Computed values

According to GFN1-xTB (tight binding), W2MoVS8 (space group Pmm2) has a volume of the conventional unit cell of 200.2 Å³ and a number of formula units Z of 1.
At the PET-OMat-S (machine-learned potential) level, NpS (space group Fm-3m) shows a volume of the conventional unit cell (8 atoms) of 166.7 Å³ and a volume per atom of 20.84 Å³.
According to MACE-MPA-0 (machine-learned potential), YScTa2O8 (space group P1) has a volume of the conventional unit cell (Z = 1) of 141.6 Å³.
According to DFT-PBE, B2NAs (space group P3m1) has a volume of the conventional unit cell of 39.67 Å³, a number of formula units Z of 1 and a volume per atom of 9.916 Å³.
At the r2SCAN+rVV10 level, Cs2MnFeCl6 (space group P-3m1) shows a volume of the conventional unit cell (10 atoms) of 268.4 Å³.
At the r2SCAN+U level, K2MnMo2O8 (space group P1) shows a volume of the conventional unit cell (39 atoms) of 668.8 Å³.
At the MACE-MPA-0 (machine-learned potential) level, SrHfO3 (space group Pnma) shows a volume of the conventional unit cell (Z = 4) of 277.9 Å³ and a volume per atom of 13.89 Å³.
According to MACE-MPA-0 (machine-learned potential), Ag3P (space group Pmmn) has a volume of the conventional unit cell of 139.5 Å³ and a number of atoms in the cell of 8.